At the TM level, Au4In3Sb (No. 139) (remark: doubtful) shows a N(E) within ~0.4 eV of E_F of 0.346 states/eV per atom. According to HSEsol, L12 TiPt3 (No. 221) (remark: doubtful: the average over energy may be far from the value at the Fermi level itself, and can even change the other way) has a N(E) within ~0.4 eV of E_F of 0.317 states/eV per atom. According to vdW-DF3-opt1, CdSiAs2 (P-4m2) has a N(E) within ~0.4 eV of E_F of 0.177 states/eV per atom. According to PBEsol, a neutral Mn vacancy in MnFe2Al (F-43m) (32-atom cell) (remark: doubtful) has a N(E) within ~0.4 eV of E_F of 0.879 states/eV per atom, a spin polarization near E_F of 20.31 %, a net μ_spin per cell of 15.1 μ_B and a maximum local spin moment of 2.290 μ_B. According to BEEF-vdW, TiPt3S6Te2 (P3m1) has a N(E) within ~0.4 eV of E_F of 0.721 states/eV per atom, a spin polarization near E_F of 5.39 % and a maximum local spin moment of 0.171 μ_B. At the r2SCAN level, Y3Cu3PdGa4 (No. 44) shows a N(E) within ~0.4 eV of E_F of 0.532 states/eV per atom and a mixing enthalpy with respect to Immm Y3Pd4Ga4 and Immm Y3Cu4Ga4 of -1.890 meV/atom. At the r2SCAN level, a cadmium-for-magnesium substitution (site 1 of 2) in Mg3HfAu4 (No. 123) (1 in every 12 substituted) shows a N(E) within ~0.4 eV of E_F of 0.436 states/eV per atom. At the LDA level, Bi substituting for Si in FeAl3Si2 (Pbcn) (1 in 8) shows a N(E) within ~0.4 eV of E_F of 0.241 states/eV per atom. According to r2SCAN, a neutral N interstitial in Mg4La2PdAu (Amm2) (32-atom cell) has a N(E) within ~0.4 eV of E_F of 0.550 states/eV per atom. According to LDA, Y3AgAl3Ge2 (P31m) has a N(E) within ~0.4 eV of E_F of 0.424 states/eV per atom. According to r2SCAN, CuRuAl2 (No. 123) (superlattice with a 4 + 4 repeat) has a N(E) within ~0.4 eV of E_F of 0.414 states/eV per atom. According to LDA, Ta3Co2Rh3 (No. 65) has a N(E) within ~0.4 eV of E_F of 0.864 states/eV per atom. According to HSE12s, Cr2Ru (No. 227) has a N(E) within ~0.4 eV of E_F of 0.674 states/eV per atom. At the r2SCAN level, Nb2W3Mo6 (No. 12) shows a N(E) within ~0.4 eV of E_F of 0.505 states/eV per atom. According to vdW-DF2, Hf3CoSi3 (No. 12) has a N(E) within ~0.4 eV of E_F of 0.509 states/eV per atom. According to PBEsol, Co2RhNi3Mg6 (Immm) (-2% biaxial strain in the (001) plane) has a N(E) within ~0.4 eV of E_F of 0.866 states/eV per atom, an energy relative to the unstrained structure of 8.255 meV/atom and a direction-averaged in-plane stress σ_ip (positive for tension) of -5.067 GPa. According to PBEsol, Zr2Sn (No. 129) has a N(E) within ~0.4 eV of E_F of 0.798 states/eV per atom and a frequency of the highest optical mode at Γ in the computed cell of 235.0 cm^-1. According to r2SCAN, a germanium-for-aluminum substitution (next to 4 Pt) in Pt2CuAl3 (No. 115) (1 in every 12 substituted) has a N(E) within ~0.4 eV of E_F of 0.371 states/eV per atom. According to TASK, neutral oxygen in an interstitial position in Fr3As (No. 194) (supercell size: 24 atoms) has a N(E) within ~0.4 eV of E_F of 1.180 states/eV per atom. At the r2SCAN level, a neutral silver-on-platinum antisite in Mo6PtAg (No. 200) (supercell size: 32 atoms) shows a N(E) within ~0.4 eV of E_F of 0.848 states/eV per atom. According to r2SCAN, neutral interstitial zirconium in Zr4As3 (No. 220) (supercell size: 28 atoms) has a N(E) within ~0.4 eV of E_F of 0.551 states/eV per atom. According to r2SCAN, a neutral tantalum-on-niobium antisite in Ta2NbW3 (No. 65) (supercell size: 36 atoms) has a N(E) within ~0.4 eV of E_F of 0.714 states/eV per atom. According to LDA, Cu2ZnGaTe4 (No. 42) has a N(E) within ~0.4 eV of E_F of 0.420 states/eV per atom. At the rev-vdW-DF2 level, Mg3Cu3S4Te2 (No. 156) (under an applied pressure of 4 GPa) shows a N(E) within ~0.4 eV of E_F of 0.540 states/eV per atom. According to HSE06, HfW2MoSi8 (No. 69) has a N(E) within ~0.4 eV of E_F of 0.227 states/eV per atom. At the optB88-vdW level, TaSn3S5TeSe2 (No. 6) shows a N(E) within ~0.4 eV of E_F of 0.282 states/eV per atom and a mixing enthalpy with respect to Pm TaSn3S5Se3 and Pm TaSn3S5Te3 of 5.280 meV/atom. At the HISS level, a carbon-for-nitrogen substitution in Hf3ZrN (No. 221) (1 in every 8 substituted) shows a N(E) within ~0.4 eV of E_F of 0.740 states/eV per atom. At the TM level, an antimony-for-arsenic substitution in Sc4AsSe3 (No. 139) (1 in every 4 substituted) shows a N(E) within ~0.4 eV of E_F of 0.523 states/eV per atom. According to vdW-DF3-opt1, anti-ThCr2Si2-type La2BiO2 has a N(E) within ~0.4 eV of E_F of 0.173 states/eV per atom. At the PBEsol level, CoNiCu2 (No. 187) shows a N(E) within ~0.4 eV of E_F of 1.057 states/eV per atom, a spin polarization near E_F of -37.80 % and a maximum local spin moment of 1.615 μ_B. At the vdW-DF3-opt1 level, a vanadium-for-tantalum substitution in Ta4AlS8 (No. 216) (doped with 25% vanadium) shows a N(E) within ~0.4 eV of E_F of 0.472 states/eV per atom. At the PBEsol level, LiFe2B2 (No. 139) shows a N(E) within ~0.4 eV of E_F of 0.501 states/eV per atom, a frequency of the highest optical mode at Γ in the computed cell of 769.4 cm^-1, a maximum local spin moment of 1.562 μ_B, a magnetocrystalline anisotropy K per atom (K > 0 for an easy axis) of 0.088 meV/atom, a uniaxial magnetocrystalline anisotropy constant K_u (positive for easy axis) of 1.512 MJ/m³ and an element-resolved orbital moment for the most magnetic element of 0.047 μ_B.